DFT results

AlCuSTe [Cc, no. 9], calculated at 300 K; DFT (r2SCAN); lattice thermal conductivity (a): 6.6 W/(m K); lattice thermal conductivity (b): 6.1 W/(m K); lattice thermal conductivity (c): 7.6 W/(m K)
Rh2S3 [Pbcn], at 300 K; DFT (r2SCAN); lattice thermal conductivity (a): 18 W/(m K); lattice thermal conductivity (b): 24 W/(m K); lattice thermal conductivity (c): 22 W/(m K)
Na4NiO6Te [P-1, no. 2], calculated at 600 K; r2SCAN+U; lattice thermal conductivity: 1.7 W/(m K); isotopically pure lattice thermal conductivity: 1.7 W/(m K); lattice thermal conductivity in 100 nm grains: 1.5 W/(m K); lattice thermal diffusivity: 0.49 mm²/s; isochoric heat capacity: 3.41 MJ/(m³ K); heat capacity weighted anharmonic linewidth percent of frequency: 6.0
RuSe2 [Pa-3, no. 205], calculated at 600 K; DFT (r2SCAN); lattice thermal conductivity: 11 W/(m K); isotopically pure lattice thermal conductivity: 12 W/(m K); lattice thermal conductivity in 100 nm grains: 8.5 W/(m K); lattice thermal diffusivity: 4.9 mm²/s; isochoric heat capacity: 2.29 MJ/(m³ K); heat capacity weighted anharmonic linewidth percent of frequency: 0.44